crystal & space group & theory & result \\
\hline
FrNa2Ag3Sb2 & R-3m & hybrid DFT (HSE06) & volume of the conventional unit cell (hexagonal axes) 776.6 Å³; number of atoms in the cell 24 \\
Sr$_{2}$CuO$_{4}$ & I4/mmm & DFT (PBEsol) & conventional cell volume 179.0 Å³; number of atoms in the cell 14 \\
V$_{2}$Nb$_{2}$CN$_{3}$ & Pmm2 & DFT (PBEsol) & cell volume (8 atoms) 77.48 Å³ \\
K$_{2}$Ba(VO)$_{2}$(P$_{2}$O$_{7}$)$_{2}$ & Cm & r2SCAN+U & unit cell volume (Z = 2) 752.5 Å³ \\
La$_{5}$Ti$_{4}$OsO$_{18}$ & R3 & r2SCAN+U & conventional cell volume (hexagonal axes, Z = 3) 1055 Å³; volume per atom 12.56 Å³ \\
AgCuCdSiSe$_{4}$ & I$\bar{4}$ & AM05 & unit cell volume 377.9 Å³; number of atoms in the cell 16 \\
LaYCu$_{2}$S$_{2}$Te$_{2}$ & Pc & DFT (r2SCAN) & unit-cell volume 364.3 Å³; number of atoms in the cell 16 \\
NbGeAs & P4/nmm & revTPSS & unit cell volume 100.2 Å³; number of atoms in the cell 6; volume per atom 16.70 Å³ \\
Y$_{7}$Ni$_{2}$Te$_{2}$ & Imm2 & DFT (PBEsol) & volume of the conventional unit cell (22 atoms) 559.4 Å³ \\
MnCrIr$_{6}$Si$_{8}$ & R3 & PET-OMat-S (machine-learned potential) & unit cell volume (hexagonal axes, Z = 3) 651.7 Å³ \\
Al$_{3}$GaSb$_{2}$Bi$_{2}$ & Fmm2 & DFT (PBEsol) & volume of the unit cell 973.2 Å³; number of atoms in the cell 32 \\
Nb3Rh7 & Cmmm & r2SCAN+rVV10 & unit cell volume 292.2 Å³; number of formula units Z 2 \\
KIrSe2 & R-3m & DFT (r2SCAN) & cell volume V (hexagonal axes, Z = 3) 275.2 Å³; volume per atom 22.93 Å³ \\
WPd$_{7}$ & I4/mmm & GFN1-xTB (tight binding) & conventional cell volume (16 atoms) 252.2 Å³ \\
C$_{24}$H$_{30}$O$_{18}$P$_{6}$Tb$_{2}$ & P$\bar{1}$ & r2SCAN+rVV10 & unit cell volume (80 atoms) 818.4 Å³ \\
YIr2Si2 & I4/mmm & PBEsol+SOC & unit cell volume 161.7 Å³; number of atoms in the cell 10 \\
double perovskite Ba$_{2}$ScNbO$_{6}$ & - & DFT (PBEsol) & unit cell volume 549.5 Å³; number of atoms in the cell 40 \\
MgAg2SnSe4 & I-42m & hybrid DFT (HSE06) & unit cell volume 441.2 Å³; number of formula units Z 2 \\
Rb2PdC2 & P-3m1 & DFT (r2SCAN) & volume of the conventional unit cell 132.3 Å³; number of atoms in the cell 5 \\
Ga$_{4}$AlP$_{5}$ & R3m & DFT (PBEsol) & volume of the conventional unit cell (hexagonal axes) 604.8 Å³; number of formula units Z 3 \\
AgCuAl2Se4 & I-42m & DFT (r2SCAN) & cell volume V (16 atoms) 368.6 Å³ \\
Na2LiSb & F-43m & optB88-vdW & unit cell volume (Z = 4) 368.0 Å³ \\
Ba2AgP & R3m & WC & unit-cell volume (hexagonal axes) 439.8 Å³; number of formula units Z 3 \\
InGa2AlP4 & R3m & DFT (PBEsol) & cell volume (hexagonal axes) 1031 Å³; number of formula units Z 6 \\